Simulation summary

When K2TiPo3 [C2/c, monoclinic] is calculated with r²SCAN+rVV10, the avg. Bader charge (K) is 0.79 e, the avg. Bader charge (Ti) is 1.42 e and the avg. Bader charge (Po) is -1.00 e.

When Mg9V10O24 [P-1] is calculated with r²SCAN+U, the electron mass 3° off the a-axis is 2.1 m₀ and the electron effective mass m* along a direction tilted 23° from the reciprocal axis b* is 22 m₀.

We ran PBEsol on Pt2Cu [I4/mmm] and found that its density of states N(E) averaged over approximately EF ± 0.2 eV is 1.210 states/eV per atom, its mean Fermi speed is 3.541 10⁵ m/s, its free-carrier plasma energy averaged over all directions is 6.590 eV, its intraband plasma energy for polarisation parallel to the basal plane is 7.126 eV, its ωp ∥ c is 5.358 eV and its product of resistivity and electron mean free path, averaged over directions is 5.700 10⁻¹⁶ Ω m².

When intermetallic Rh3AgZn4 [P4/mmm, tetragonal] is calculated with r2SCAN, the avg. Bader vol. (Rh) is 16.7 Å^3, the avg. Bader vol. (Ag) is 15.8 Å^3 and the avg. Bader vol. (Zn) is 10.9 Å^3.

We ran HSE06 on a Ti vacancy defect (VTi) in α-TiNI (remark: further charges may be stable) and found that its (2+/3-) transition level above the valence band is 0.18 eV and its (2+/3-) transition level below the conduction band is 0.37 eV.

We ran r2SCAN on intermetallic ScFeGa [Imma, orthorhombic] and found that its CIELAB lightness L* is 76, its a* (CIELAB colour) is 1, its CIELAB b* (+ yellow, − blue) is 6 and its chroma in the CIE L*a*b* colour space is 6.

When Ca6Rh2Sn [Immm] is calculated with r2SCAN, the mean atomic volume is 27.9 Å^3/atom.

When vanadium diffusing interstitially in AlAs (aluminum arsenide) (charge state 0, unpaired electrons: 5) is calculated with r2SCAN, the migration barrier in all three dimensions is 1.02 eV.

We ran r²SCAN+rVV10 on RbGeVTe3 [P2_1/m, monoclinic] and found that its mean atomic volume is 31.6 Å^3/atom.

When valence-band holes in Ag2TiTeO6 [R3, rhombohedral] is calculated with r²SCAN + SOC (remark: The undoped crystal's own electrons and holes change the coefficient by 10 μV/K or more up to 10¹⁸ per cm³ at 900 K, and the second set's often at heavier doping and lower temperature too. Those values hang on the gap, and on giving electrons and holes the same relaxation time. r2SCAN usually makes a gap too narrow. HSE06 gives these bands a gap of 2.41 eV), the thermopower at 300 K for a doping level of 1e+18 cm⁻³ is 774 μV K⁻¹, the thermopower at 300 K for a doping level of 1e+19 cm⁻³ is 575 μV K⁻¹, the thermopower at 300 K for a doping level of 1e+20 cm⁻³ is 377 μV K⁻¹ and the thermopower at 300 K for a doping level of 1e+21 cm⁻³ is 183 μV K⁻¹.

When intermetallic HfTaAl [Ima2, orthorhombic] is calculated with r2SCAN, the ρ is 11.58 g/cm^3, the mean distance to the closest neighbouring atom is 2.717 Å, the unit-cell parameter a is 5.178 Å, the unit-cell parameter b is 6.553 Å, the lattice constant c is 6.534 Å and the ⟨d⟩ from the Al site to its 10 NNs is 2.756 Å.

We ran r²SCAN+U on FeIn2AlO6 (iron indium aluminum oxide) [R3, rhombohedral] and found that its K/μ is 2.08, its longitudinal sound velocity is 7.02 km/s, its speed of sound (transverse waves) is 3.80 km/s, its average sound velocity is 4.24 km/s, its Debye temperature TD is 571 K and its minimal lattice thermal conductivity (k_min) is 1.7 W m-1 K-1.